LDA gives AlGeSiO₆ (P2) a unit cell volume of 140.9 Å³ and a number of formula units Z of 1. HSE06 gives TaVCo₃Cu (R3m) (remark: doubtful: the cells may be in different spin or electronic states, so their differences needn't come from the stated change) a unit cell volume (hexagonal axes) of 216.3 Å³ and a number of formula units Z of 3. r²SCAN predicts that C15 ScAl₂ has a conventional cell volume (Z = 8) of 431.5 Å³. r2SCAN+rVV10 predicts that RbCa₂Br₅ (Immm) has a unit-cell volume of 499.0 Å³, a number of atoms in the cell of 16 and a volume per atom of 31.19 Å³. PBE gives Cr₃Si (trichromium silicide) (Fm-3m) (remark: doubtful) a unit cell volume of 187.7 Å³ and a number of formula units Z of 4. PBEsol predicts that BaPbCrNbO6 (F-43m) has a volume of the conventional unit cell of 501.1 Å³ and a number of atoms in the cell of 40. vdW-DF2 predicts that CsKRb₂Mg₄Sb₄ (I4mm) has a unit cell volume of 876.8 Å³ and a number of atoms in the cell of 24. r²SCAN gives CsCl-type thallium(I) iodide a unit cell volume (2 atoms) of 76.48 Å³ and a volume per atom of 38.24 Å³. AM05 gives SrRhGa (P4/nmm) a cell volume of 140.7 Å³ and a number of atoms in the cell of 6. r2SCAN+rVV10 predicts that MgHgSi2As4 (I-42m) has a conventional cell volume of 374.1 Å³ and a number of atoms in the cell of 16. PBEsol predicts that CoIrSi4 (R-3m) has a unit-cell volume (hexagonal axes, 18 atoms) of 248.9 Å³. PET-OMat-S (machine-learned potential) predicts that V12GeAs3 (Fm-3) has a unit cell volume (64 atoms) of 852.2 Å³. r²SCAN predicts that CaYRh (Pnma) has a volume of the unit cell (12 atoms) of 303.0 Å³ and a volume per atom of 25.25 Å³. HSE06 gives CaGaAlO₄ (P1) a conventional cell volume of 187.7 Å³ and a number of formula units Z of 2. PET-MAD-S 1.6 (machine-learned potential) predicts that Nb₂Pb₄C₃Ge₃ (P3m1) (remark: doubtful: it relaxed to a cell whose proportions differ from the given one's by over 8%) has a volume of the conventional unit cell of 269.0 Å³ and a number of formula units Z of 1. r²SCAN predicts that KMnTe₂ (I-4m2) (remark: doubtful: it relaxed to a cell whose proportions differ from the given one's by over 8%) has a unit cell volume (Z = 2) of 269.3 Å³ and a volume per atom of 33.66 Å³.